Computed values

r²SCAN+rVV10 gives a dilute Si solute in Sb8Te9 (space group R-3m) (remark: it replaces Sb) a ΔH_sol at saturation of 0.66 eV and a volume change ΔV of -14.3 Å³ per solute atom. r²SCAN+rVV10 predicts that a dilute V solute in PrAs (space group Fm-3m) (remark: it replaces Pr; 4f moments left out) has a ΔH_sol at saturation of 1.99 eV, a volume change ΔV of -17.8 Å³ per solute atom and an impurity moment μ_imp of 2.4 Bohr magnetons. r²SCAN gives an isolated Ni solute atom in zeta-dimanganese nitride (remark: it replaces Mn) a ΔH_sol at saturation of 1.33 eV and a volume change ΔV of -2.8 Å³ per solute atom.